DFT results

[r2SCAN meta-GGA] AuCuY2O4 (#187), calculated at 600 K: frequency below which heat is carried in 100 nm grains (50%) = 74 cm-1, frequency below which heat is carried in 100 nm grains (90%) = 227 cm-1